First-principles data

r2SCAN+rVV10 predicts that Ti2SSeTe2 (space group No. 156) has a near-Fermi-level density of states (DOS, window half-width ≈ 0.2 eV) of 0.400 states/eV per atom, an arithmetic mean of the Voigt and Reuss shear moduli of 20.26 GPa, an isotropic Young's modulus in the Voigt–Reuss–Hill (VRH) scheme of 50.37 GPa, a second-order elastic constant C11 of 97.68 GPa, a second-order elastic constant C12 of 25.35 GPa and a second-order elastic constant C13 of 10.60 GPa. PBEsol+D3(BJ) gives AgBGeS4 (space group No. 82) a calculated Eg of 1.87 eV. DFT (r2SCAN) predicts that V(O)-mediated F(O) diffusion in rutile SnO2 (q=+3) (remark: The guest and the vacancy have formal charges of one sign, so they may repel, and be kept together only by the definition; this method missed its lab check) has a 3D migration barrier of 1.46 eV. DFT (r2SCAN) gives GaAuMgLa (space group No. 216) a DOS(EF) of 0.38 per eV per atom. r2SCAN with HSE06 band edges predicts that a Cr dopant on a Mg site in CdMg4S5 (space group No. 119) (site multiplicity 4, Wyckoff letter e, coordinates 0 0 0.4) has a (2+/+) double donor level above the valence band of 0.60 eV, a (2+/+) double donor level below the conduction band of 3.14 eV, a (+/0) donor level above the valence band of 1.59 eV, a donor ionization energy (+/0) of 2.14 eV, an acceptor ionization energy (0/-) of 3.08 eV and a (0/-) acceptor level below the conduction band of 0.66 eV. DFT (r2SCAN) predicts that Sn2Pt2Mg (space group No. 59) has a platinum 5d occupation number per atom of 9.2, a band center ε_5d − EF of occupied Pt states of -3.70 eV, a tin 5s occupation number per atom of 1.5, a band center ε_5s − EF of occupied Sn states of -7.88 eV, a tin 5p occupation number per atom of 2.8 and a band center ε_5p − EF of occupied Sn states of -3.90 eV. DFT (r2SCAN) gives Zr vacancy in HfZrO4 (space group Pc) (an ordered alloy) (remark: the host may rearrange around v_Zr(-1); v_Zr can rearrange into a lower defect) a (-/2-) double acceptor level above the valence band of 1.07 eV. DFT (r2SCAN) predicts that Ag2LiPSe4 (space group No. 82) has a calculated Eg of 1.29 eV. r2SCAN+rVV10 shifted to the HSE06 gap gives InRbSe2 (space group No. 15) a calculated absorption onset energy minus bandgap of 0.04 eV, a photon energy at which the direct absorption coefficient reaches 10 μm⁻¹ of 3.41 eV, a direct absorption coefficient at 589 nm of 0.00 per μm and an ideal solar cell efficiency η (thickness L = 0.5 μm, direct absorption) of 9.4 %. r2SCAN+U predicts that CoAc2TlO6 (space group No. 99) has an in-plane (ab) electron effective mass of 1.6 m_0 and an electron effective mass along [001] of 1.3 m_0. r2SCAN+rVV10 predicts that NpCe2Rb3S6 (space group No. 12) has a site-resolved magnetic moment (Ce) of 1.02 Bohr magnetons and a site-resolved magnetic moment (Np) of 3.64 Bohr magnetons. DFT (r2SCAN) predicts that Ga2NiY (space group No. 63) has a superconducting Tc (mu* = 0.10) of 0.00 K and a superconducting Tc (mu* = 0.16) of 0.00 K. DFT (r2SCAN) gives Al2PtRhLa (space group No. 129) a Fermi-level density of states g(EF) in the presence of SOC of 0.48 per eV per atom and an atomisation energy per atom including spin-orbit effects of 5.40 eV/atom. DFT (r2SCAN) gives an excess electron self-trapped as a small polaron in orthorhombic Ba2SiO4 (space group No. 62) a trapping energy of 0.21 eV, an energy level below the conduction band minimum of 1.18 eV, a lattice deformation energy of 0.97 eV and a hopping barrier of 0.06 eV. r2SCAN with the coupling to phonons predicts that Ti3C2N (space group No. 71) has a linear specific heat coefficient γel (r2SCAN, incl. any SOC correction) of 4.84 mJ/(mol K²). hybrid DFT (HSE06) gives WTa2Se6 (space group No. 12) a calculated band gap including spin-orbit coupling of 0.00 eV. DFT (r2SCAN) predicts that V4TaZr (space group No. 216) has a Fermi-level density of states g(EF) in the presence of SOC of 1.49 per eV per atom and an atomisation energy per atom including spin-orbit effects of 5.26 eV/atom. r2SCAN with spin–orbit coupling gives AgSrAs (space group No. 194) (remark: The undoped crystal's own electrons and holes change the coefficient by 10 μV/K or more up to 10¹⁸ per cm³ at 300 K, up to 10¹⁹ at 600 K and up to 10¹⁹ at 900 K, and the second set's often at heavier doping and lower temperature too. Those values, of which some even have their sign reversed, hang on the gap, and on giving electrons and holes the same relaxation time. r2SCAN usually makes a gap too narrow. HSE06 gives these bands a gap of 0.32 eV) an undoped thermopower S at 300 K with relaxation time inversely proportional to the DOS of -155 μV K⁻¹, an undoped thermopower S at 600 K with relaxation time inversely proportional to the DOS of -95 μV K⁻¹ and an undoped thermopower S at 900 K with relaxation time inversely proportional to the DOS of -76 μV K⁻¹. DFT (r2SCAN) predicts that Al3RuY2 (space group No. 166) has a Vzz(Al) of -1.91 ×10²¹ V/m², an asymmetry parameter of the electric field gradient at Al of 0.29, a magnitude of the Al quadrupole coupling constant of 6.77 MHz and a highest nuclear quadrupole resonance frequency of aluminum of 2.00 MHz. DFT (r2SCAN) gives LaYO4 (space group No. 8) (for T = 600 K) a lattice thermal conductivity along the a axis within a single 100 nm grain of 3.6 W/(m·K), a lattice thermal conductivity along the b axis within a single 100 nm grain of 3.3 W/(m·K) and a κL along c in a single 100 nm grain of 2.5 W/(m·K). r2SCAN with spin–orbit coupling predicts that FePt4Au (space group P4/mmm) has a MAE density of 2.83 MJ/m³, a magnetocrystalline anisotropy energy of 1.6 meV per magnetic atom, a magnetocrystalline anisotropy field μ₀H_A of 13 T, a magnetic hardness parameter κ of 3.55, an upper bound on (BH)_max of 56 kJ/m³ and a total spin magnetisation (μ₀M_spin) of 0.53 T. hybrid DFT (HSE06) gives Na diffusing interstitially in rhombohedral AlLaO3 (space group No. 167) (q=+1) a 3D migration barrier of 1.11 eV. r2SCAN+rVV10 predicts that AuNaKP (space group No. 11) has an energy spacing of the two uppermost valence bands of 0.01 eV. DFT (r2SCAN) gives Sn2IrSr (space group No. 63) an elastic constant C44 of 34.0 GPa, an elastic constant C55 of 68.6 GPa and an elastic constant C66 of 31.8 GPa.